DFT results

According to DFT-r2SCAN, Ta3Nb2V (C2/m) has an EFG Vzz (V) of 0.32 ×10²¹ V/m², a η of the EFG at V of 0.96, a V quadrupolar coupling constant CQ (absolute value) of 0.404 MHz and a V NQR frequency ν_NQR (highest line) of 0.078 MHz.
According to DFT-r2SCAN, ScFe10Si2 (Immm) has an EFG Vzz (Sc) of -1.97 ×10²¹ V/m², a η of the EFG at Sc of 0.29, a Sc quadrupolar coupling constant CQ (absolute value) of 10.5 MHz, a Sc NQR frequency ν_NQR (highest line) of 2.22 MHz, an EFG Vzz (Si) of -3.73 ×10²¹ V/m² and a η of the EFG at Si of 0.24.
At the r2SCAN+rVV10 level, CH4N8O4 (Pc) shows an EFG Vzz (C) of 1.32 ×10²¹ V/m² and a η of the EFG at C of 0.91.
At the r2SCAN+rVV10 level, Cs2PaI6 (Fm-3m) shows an EFG Vzz (Cs) of 0.00 ×10²¹ V/m², an EFG Vzz (Pa) of 0.00 ×10²¹ V/m², an EFG Vzz (I) of 6.18 ×10²¹ V/m², a η of the EFG at I of 0.00, an I quadrupolar coupling constant CQ (absolute value) of 103 MHz and an I NQR frequency ν_NQR (highest line) of 30.9 MHz.
At the r2SCAN+U level, Bi2CuVO7 (P-1) shows an EFG Vzz (V) of -3.02 ×10²¹ V/m², a η of the EFG at V of 0.43, a V quadrupolar coupling constant CQ (absolute value) of 3.80 MHz and a V NQR frequency ν_NQR (highest line) of 0.798 MHz.
At the DFT-r2SCAN level, Ba2Ag2CoO2Se2 (I4/mmm) shows an EFG Vzz (Ag) of -1.67 ×10²¹ V/m², a η of the EFG at Ag of 0.01, an EFG Vzz (Ba) of 0.57 ×10²¹ V/m², a η of the EFG at Ba of 0.90, a Ba quadrupolar coupling constant CQ (absolute value) of 3.23 MHz and a Ba NQR frequency ν_NQR (highest line) of 1.82 MHz.
According to DFT-r2SCAN, Zr2Ti5Co2Pd (P4/mbm) has an EFG Vzz (Zr) of -5.93 ×10²¹ V/m², a η of the EFG at Zr of 0.51, a Zr quadrupolar coupling constant CQ (absolute value) of 25.2 MHz, a Zr NQR frequency ν_NQR (highest line) of 7.24 MHz, an EFG Vzz (Co) of 8.30 ×10²¹ V/m² and a η of the EFG at Co of 0.24.
At the DFT-r2SCAN level, Y2ZrPd3Al3 (Amm2) shows an EFG Vzz (Y) of 2.52 ×10²¹ V/m², a η of the EFG at Y of 0.13, an EFG Vzz (Zr) of -2.62 ×10²¹ V/m², a η of the EFG at Zr of 0.73, a Zr quadrupolar coupling constant CQ (absolute value) of 11.1 MHz and a Zr NQR frequency ν_NQR (highest line) of 3.08 MHz.
At the DFT-r2SCAN level, KHSi2O5 (Pnma) shows an EFG Vzz (K) of 1.97 ×10²¹ V/m², a η of the EFG at K of 0.96, a K quadrupolar coupling constant CQ (absolute value) of 2.87 MHz, a K NQR frequency ν_NQR (highest line) of 1.64 MHz, an EFG Vzz (H) of 0.38 ×10²¹ V/m² and a η of the EFG at H of 0.49.
According to r2SCAN+rVV10, C10H12Cl2CuN4O2 (P-1) has an EFG Vzz (Cu) of -8.99 ×10²¹ V/m², a η of the EFG at Cu of 0.13, a Cu quadrupolar coupling constant CQ (absolute value) of 47.8 MHz, a Cu NQR frequency ν_NQR (highest line) of 24.0 MHz, an EFG Vzz (O) of 16.8 ×10²¹ V/m² and a η of the EFG at O of 0.56.
According to r2SCAN+rVV10, Ca5Bi3 (P6_3/mcm) has an EFG Vzz (Bi) of 12.7 ×10²¹ V/m², a η of the EFG at Bi of 0.64, a Bi quadrupolar coupling constant CQ (absolute value) of 129 MHz and a Bi NQR frequency ν_NQR (highest line) of 20.8 MHz.
At the DFT-r2SCAN level, Ti8MnSi2 (Immm) shows an EFG Vzz (Mn) of 5.44 ×10²¹ V/m², a η of the EFG at Mn of 0.43, a Mn quadrupolar coupling constant CQ (absolute value) of 43.4 MHz, a Mn NQR frequency ν_NQR (highest line) of 12.6 MHz, an EFG Vzz (Si) of -1.39 ×10²¹ V/m² and a η of the EFG at Si of 0.76.
According to r2SCAN+U+rVV10, K2VBr4Cl2 (C2/m) has an EFG Vzz (Cl) of 8.77 ×10²¹ V/m², a η of the EFG at Cl of 0.04, a Cl quadrupolar coupling constant CQ (absolute value) of 17.3 MHz and a Cl NQR frequency ν_NQR (highest line) of 8.66 MHz.
According to DFT-r2SCAN, Zr4Rh3Ir (I4/mmm) has an EFG Vzz (Zr) of 0.76 ×10²¹ V/m², a η of the EFG at Zr of 0.13, a Zr quadrupolar coupling constant CQ (absolute value) of 3.25 MHz and a Zr NQR frequency ν_NQR (highest line) of 0.971 MHz.
According to DFT-r2SCAN, CaZn11Ge (C2/m) has an EFG Vzz (Ca) of 1.02 ×10²¹ V/m², a η of the EFG at Ca of 0.09, a Ca quadrupolar coupling constant CQ (absolute value) of 1.01 MHz, a Ca NQR frequency ν_NQR (highest line) of 0.216 MHz, an EFG Vzz (Ge) of -3.69 ×10²¹ V/m² and a η of the EFG at Ge of 0.44.
At the DFT-r2SCAN level, LaPt4Sn (F-43m) shows an EFG Vzz (La) of 0.00 ×10²¹ V/m² and an EFG Vzz (Sn) of 0.00 ×10²¹ V/m².